Simulation summary

Hf4CN [I-4m2] | LDA | cell volume 184.2 Å³ | number of formula units Z 2
2H-WSSe [No. 186] | GFN1-xTB (tight binding) | volume of the unit cell (Z = 2) 106.6 Å³
zinc-blende GaN [No. 216] | LAK | volume of the conventional unit cell (Z = 4) 94.25 Å³ | volume per atom 11.78 Å³
Ge5Se6 [C2/m] | r2SCAN | unit cell volume (22 atoms) 503.5 Å³ | volume per atom 22.89 Å³
Hf1 Sb4 Y4 Zr3 [No. 12] | PBEsol | conventional cell volume 583.0 Å³ | number of atoms in the cell 24 | volume per atom 24.29 Å³
As1 Br2 Sb2 [No. 12] | r2SCAN+rVV10 | unit-cell volume (20 atoms) 642.8 Å³
Lu2 O7 Zr2 [No. 38] | r2SCAN | unit cell volume (Z = 2) 273.5 Å³
Cd2 Li1 Sc1 Te4 [No. 42] | PBEsol | unit-cell volume (Z = 4) 1067 Å³ | volume per atom 33.34 Å³